* monoclinic Ba2Cu3VS6 (C2/c, monoclinic), (100) slab, outermost layer Ba, subsurface 3 S: r²SCAN tensile surface stress averaged over directions -0.1 N/m
* B20 RuGe, (100) slab, outermost layer Ru, subsurface Ge: r²SCAN tensile surface stress averaged over directions 3.2 N/m
* monoclinic Nb9MoO25 (C2, monoclinic), (10-1) slab, outermost layer O, subsurface Nb, O (out of NbO), a half layer of O, Nb (out of NbO), O, O and O: r2SCAN+U tensile surface stress averaged over directions 2.1 N/m
* orthorhombic MgNb2O4 (Pbcm, orthorhombic), (010) slab, outermost layer a half layer of Mg, subsurface 2 O: r²SCAN tensile surface stress averaged over directions -2.0 N/m
* monoclinic ErNi2B2 (C2/c, monoclinic), (101) slab, outermost layer NiB, subsurface Er: r²SCAN tensile surface stress averaged over directions 1.7 N/m
* rhombohedral Zr2Co3Ir (R-3m, rhombohedral), (01-12) slab, outermost layer a half layer of Co, subsurface Zr: r²SCAN tensile surface stress averaged over directions 2.1 N/m
* cubic V2MoFe (Fm-3m, cubic), (110) slab, outermost layer V2MoFe, subsurface V2MoFe: r²SCAN tensile surface stress averaged over directions 1.5 N/m
* trigonal BiTiTaO6 (P-31c, trigonal), (10-12) slab, outermost layer 2 O, subsurface 2 O and TiTa: r²SCAN tensile surface stress averaged over directions -0.2 N/m
* tetragonal BaMg4Ge3 (P4/mmm, tetragonal), (001) slab, outermost layer a half layer of Ba, subsurface Ge: r²SCAN tensile surface stress averaged over directions 1.1 N/m
* orthorhombic ditantalum carbide (Pnma, orthorhombic), (001) slab, outermost layer a half layer of Ta, subsurface C, C and 4 Ta: r²SCAN tensile surface stress averaged over directions 2.5 N/m
* triclinic Ba10Cu5O17 (P-1, triclinic), (010) slab, outermost layer a half layer of Cu, subsurface O, Ba and O: r²SCAN tensile surface stress averaged over directions 0.3 N/m
* tetragonal La2BiN (P4/nmm, tetragonal), (100) slab, outermost layer La2BiN, subsurface La2BiN: r2SCAN+rVV10 tensile surface stress averaged over directions 1.4 N/m
* rhombohedral Zr5C4O (R-3m, rhombohedral), (0001) slab, outermost layer a half layer of O, subsurface Zr: r²SCAN tensile surface stress averaged over directions 0.0 N/m
* cubic TiMnIrGe (F-43m, cubic), (100) slab, outermost layer a half layer of MnIr, subsurface TiGe: r²SCAN tensile surface stress averaged over directions 3.2 N/m
* orthorhombic SiSeS (Ima2, orthorhombic), (010) slab, outermost layer Se, subsurface S: r2SCAN+rVV10 tensile surface stress averaged over directions 0.0 N/m
* Cs2(UO2)2(SO4)3 (P-421m), (001) surface, ending in half a plane of Cs over Cs: r²SCAN tensile surface stress averaged over directions 0.1 N/m
* cubic dipotassium hexafluoromanganate (Fm-3m, cubic), (111) slab, outermost layer K, subsurface 3 F: r2SCAN+U tensile surface stress averaged over directions 0.2 N/m
* monoclinic palladium(II) selenate (C2/c, monoclinic), (11-1) slab, outermost layer O (out of SeO2), subsurface SeO (out of SeO2) and O: r²SCAN tensile surface stress averaged over directions -0.3 N/m
* orthorhombic HgZn3Te4 (Pmn2_1, orthorhombic), (110) slab, outermost layer HgTe, subsurface ZnTe: r2SCAN+rVV10 tensile surface stress averaged over directions 0.1 N/m
* B1 strontium monosulfide, (110) slab, outermost layer a half layer of SrS, subsurface SrS: r2SCAN+rVV10 tensile surface stress averaged over directions 0.4 N/m
* monoclinic silver fluorophosphate (C2/c, monoclinic), (001) slab, outermost layer a half layer of Ag, subsurface F: r²SCAN tensile surface stress averaged over directions -0.3 N/m
* Hf2Hg (I4/mmm), (101) surface, ending in Hf over Hg: r²SCAN tensile surface stress averaged over directions 3.5 N/m
* In (I4/mmm), (110) surface, ending in In over In: r²SCAN tensile surface stress averaged over directions 0.9 N/m
* orthorhombic Mg5In3 (Fmmm, orthorhombic), (111) slab, outermost layer a half layer of In, subsurface Mg, In and Mg: r²SCAN tensile surface stress averaged over directions 0.9 N/m